Simulation summary

- 2H-CuAlO<sub>2</sub> (P6<sub>3</sub>/mmc, No. 194): WC volume of the conventional unit cell 80.21 Å³, number of formula units Z 2
- Li<sub>2</sub>Zn (P6/mmm, No. 191): GGA-PBEsol volume of the conventional unit cell 44.28 Å³, number of formula units Z 1
- Ba<sub>3</sub>LaSi<sub>4</sub> (Pmm2, No. 25): r²SCAN volume of the conventional unit cell 240.7 Å³, number of formula units Z 1
- Au<sub>9</sub>AgIn<sub>2</sub> (P4/mmm, No. 123): GGA-PBEsol volume of the conventional unit cell 210.6 Å³, number of atoms in the cell 12
- ThCl4 (I41/amd): GGA-PBE volume of the conventional unit cell 569.2 Å³, number of formula units Z 4
- AlTaO<sub>4</sub> (Pc, No. 7): r2SCAN+rVV10 volume of the conventional unit cell 116.1 Å³, number of formula units Z 2, volume per atom 9.674 Å³
- WFeP (Pnma): r²SCAN volume of the conventional unit cell (Z = 4) 142.7 Å³, volume per atom 11.89 Å³
- InPuSnCl<sub>6</sub> (P4<sub>2</sub>nm, No. 102): r2SCAN+U volume of the conventional unit cell (Z = 2) 608.2 Å³
- Bi<sub>3</sub>AsS<sub>6</sub> (R3m, No. 160): MACE-MPA-0+D3(BJ) (machine-learned potential) volume of the conventional unit cell (hexagonal axes, 30 atoms) 727.9 Å³
- Ti<sub>3</sub>Sn (Pm-3m, No. 221): r²SCAN volume of the conventional unit cell (4 atoms) 73.68 Å³
- zinc-blende ZnSe (F-43m): r²SCAN volume of the conventional unit cell 181.8 Å³, number of formula units Z 4
- Pt<sub>2</sub>GeSi (P4/mmm, No. 123): MACE-MPA-0 (machine-learned potential) volume of the conventional unit cell 63.00 Å³, number of formula units Z 1, volume per atom 15.75 Å³
- Li<sub>2</sub>CdGeSe<sub>2</sub>Te<sub>2</sub> (Fmm2, No. 42): SevenNet-0 (machine-learned potential) volume of the conventional unit cell (Z = 4) 913.7 Å³
- Nb<sub>2</sub>MoCo (P4/mmm, No. 123): r²SCAN volume of the conventional unit cell 62.76 Å³, number of atoms in the cell 4
- ordered Mg<sub>0.5</sub>Zn<sub>0.5</sub>O (Cm, No. 8): rigid-ion Morse (force field) volume of the conventional unit cell 284.2 Å³, number of atoms in the cell 24, volume per atom 11.84 Å³
- Cu<sub>2</sub>GeTeSe<sub>2</sub> (Cc, No. 9): r2SCAN+rVV10 volume of the conventional unit cell 547.9 Å³, number of atoms in the cell 24, volume per atom 22.83 Å³
- hcp Pb (P6<sub>3</sub>/mmc, No. 194): EAM (force field) volume of the conventional unit cell (2 atoms) 60.86 Å³
- ZrCuGeAs (P4/nmm, No. 129): r²SCAN volume of the conventional unit cell (Z = 2) 133.2 Å³
- CuGaSeTe (P3m1, No. 156): PBE+D3(BJ) volume of the conventional unit cell 192.8 Å³, number of formula units Z 2, volume per atom 24.10 Å³
- W4Nb2C3Si3 (P3m1): LDA volume of the conventional unit cell 151.3 Å³, number of formula units Z 1
- InGaAsSb (Cc): HSE volume of the conventional unit cell 456.7 Å³, number of formula units Z 4, volume per atom 28.55 Å³
- AgAlSe2 (R3m): GGA-PBEsol volume of the conventional unit cell (hexagonal axes) 296.3 Å³, number of formula units Z 3
- Fe2CoAlC (P4/mmm): r²SCAN volume of the conventional unit cell (Z = 1) 54.10 Å³
- BaMgSi (Pnma, No. 62): MACE-MPA-0 (machine-learned potential) volume of the conventional unit cell (Z = 4) 337.4 Å³